Crystal; Space group; Case; Method; Absorption onset (α = 1 μm⁻¹) with SOC [eV]
Sr2AgPI2; P63/mmc, #194; gap: HSE06, wavelength: 589, thickness: 500; r2SCAN with spin-orbit coupling, by independent particles and with the shift to HSE06's gap, where absorption reaches 1 per μm; 1.69